DFT results

Compound  Symmetry  Case  experiment  Method  Surface ionization energy [eV]
PbSn2SSe2  I4/mmm  (110) surface, 11.8 Å film  -  DFT (r2SCAN)  4.1
Ge4Se3Te(110) surface  Pmn2_1  Se termination above Ge, from the bulk band edges  -  hybrid DFT (HSE06)  4.8
GeLi2P4Zn3(110) surface  P-42m  -  -  DFT (r2SCAN)  4.3
BaCuScTe3(130) surface  Cmcm  Cu termination above Ba, from the bulk band edges  -  r²SCAN+rVV10  3.9
Ba2Mg2P3  C2/m  (001) surface, ending in P over Ba, from the bulk band edges  -  r²SCAN+rVV10  3.0
Fe2ScF9  P-3m1  (0001) surface, ending in half a plane of F over Fe, from the bulk band edges  -  hybrid DFT (HSE06)  12.3
Rb2Ag(SCN)3  P21/c  (001) surface, ending in S over Ag, from the bulk band edges  -  DFT (r2SCAN)  5.5
alpha-AsF6Na(0001) surface  -  a half layer of Na termination above 3 F, from the bulk band edges  -  hybrid DFT (HSE06)  11.8
Y3Fe4GaO12  I-42d  (110) surface  -  r²SCAN+U  5.5
PbS(11-20) surface  P6_3/mmc  12.2 Å thick  PbS (Fm-3m): surface ionisation energy 5 eV (photoemission threshold)  revTPSS  4.3
MgTe2  Pnnm  (010) surface, 14.1 Å film  -  hybrid DFT (HSE06)  5.2
CaCu2O3(110) surface  Pmmn  a half layer of O termination above Cu, O and Ca, from the bulk band edges  -  DFT (r2SCAN)  5.5
O8Sr2V3(31-1) surface  C2/m  O termination above O and V, from the bulk band edges  -  hybrid DFT (HSE06)  5.7
chalcopyrite AgAlSe2(101) surface  -  Ag termination above Se, from the bulk band edges  -  DFT (r2SCAN)  5.8
N7NaP4(100) surface  C2/c  -  -  DFT (r2SCAN)  5.5
InN3ScY(100) surface  P4/nmm  9.9 Å thick  -  r²SCAN+rVV10  3.9